Simulation summary

| Formula | Symmetry | Functional | Result |
|---|---|---|---|
| VBO$_{4}$ | I$\bar{4}$ | HSE06 | unit-cell volume 175.1 Å³; number of formula units Z 2; volume per atom 14.59 Å³ |
| HfGeTe4 | Cmc21 | r2SCAN+rVV10 | cell volume 711.8 Å³; number of atoms in the cell 24 |
| AlIn$_{4}$As$_{3}$Sb$_{2}$ | Cm | r2SCAN | cell volume V (20 atoms) 594.3 Å³ |
| LaZn2Sb | P4/mmm | HSE12s | conventional cell volume 97.45 Å³; number of atoms in the cell 4; volume per atom 24.36 Å³ |
| Sr$_{2}$O$_{2}$Br$_{3}$ | C2/m | r2SCAN+rVV10 | unit cell volume (Z = 2) 371.1 Å³ |
| Cs$_{2}$SiH$_{6}$ | Fm$\bar{3}$m | PBEsol | conventional cell volume (36 atoms) 581.9 Å³ |
| In$_{4}$CuPt$_{2}$ | R$\bar{3}$m | PBEsol | volume of the conventional unit cell (hexagonal axes) 429.3 Å³; number of formula units Z 3 |
| RbNi9CuZn8Te2 | I-4m2 | r2SCAN | unit cell volume (Z = 2) 620.3 Å³ |
| GaNaSSe | I2$_{1}$2$_{1}$2$_{1}$ | r2SCAN+SOC | volume of the conventional unit cell (Z = 4) 391.4 Å³; volume per atom 24.46 Å³ |
| copper(I) azide (CuN$_{3}$) | I4$_{1}$/a | rev-vdW-DF2 | unit cell volume (32 atoms) 421.1 Å³ |
| SnGe$_{3}$Se$_{4}$ | C2/m | r2SCAN | volume of the conventional unit cell (16 atoms) 376.7 Å³ |
| Ge7C | P-43m | GFN1-xTB (tight binding) | conventional cell volume 170.1 Å³; number of atoms in the cell 8; volume per atom 21.26 Å³ |
| PbTi$_{2}$C | P6$_{3}$/mmc | r2SCAN | conventional cell volume 124.6 Å³; number of atoms in the cell 8 |
| bct silicon | I4/mmm | GFN1-xTB (tight binding) | volume of the unit cell (8 atoms) 185.1 Å³ |
| Na4CuF5 | R-3m | r2SCAN+rVV10 | unit cell volume (hexagonal axes) 377.7 Å³; number of formula units Z 3 |
| Ti2C | Fd-3m | PBEsol | unit cell volume 625.0 Å³; number of formula units Z 16 |
| Pt$_{6}$NiFe | I4/mmm | PBEsol | conventional cell volume (Z = 2) 225.5 Å³ |
| SiGe | Pmna | AM05 | volume of the unit cell 172.1 Å³; number of formula units Z 4 |
| C$_{9}$H$_{12}$N$_{2}$O$_{5}$ | P2$_{1}$ | r2SCAN+rVV10 | unit cell volume (56 atoms) 483.3 Å³ |
| La$_{4}$S$_{2}$TeSeH$_{4}$ | C2/m | LDA | volume of the conventional unit cell (24 atoms) 446.3 Å³ |
| ZrCuGe2 | P4/nmm | r2SCAN | unit-cell volume (8 atoms) 131.9 Å³; volume per atom 16.49 Å³ |
| Be$_{17}$Nb$_{2}$ | R$\bar{3}$m | r2SCAN | conventional cell volume (hexagonal axes, 57 atoms) 504.4 Å³; volume per atom 8.850 Å³ |
| Bi<sub>3</sub>IrS<sub>6</sub> (bismuth iridium sulfide) | No. 146 | vdW-DF3-opt2 | conventional cell volume (hexagonal axes) 723.0 Å³; number of formula units Z 3; volume per atom 24.10 Å³ |
| La3Ir2 | R-3 | BLYP | unit-cell volume (hexagonal axes, Z = 9) 1270 Å³ |
| rutile niobium dioxide | - | PBE | cell volume V 72.09 Å³; number of formula units Z 2 |
| OsSbS | P2$_{1}$/c | r2SCAN | conventional cell volume (Z = 4) 224.2 Å³ |
| HgCdTe$_{2}$ | P3m1 | PBE | volume of the unit cell 586.2 Å³; number of formula units Z 4 |
| HgCdO$_{2}$ | P4/mmm | MACE-MPA-0 (machine-learned potential) | unit cell volume 57.65 Å³; number of formula units Z 1; volume per atom 14.41 Å³ |
| PtPdV | Imm2 | r2SCAN | volume of the conventional unit cell (6 atoms) 86.76 Å³ |
| AuCa$_{2}$P | Fm$\bar{3}$m | r2SCAN | unit cell volume (Z = 4) 363.1 Å³; volume per atom 22.69 Å³ |
| CdAlAsO | Pca21 | PBEsol0 | cell volume V (16 atoms) 293.6 Å³ |
| CuZn$_{3}$Hg$_{2}$Mg$_{2}$S$_{8}$ | Pm | r2SCAN | cell volume 344.0 Å³; number of atoms in the cell 16 |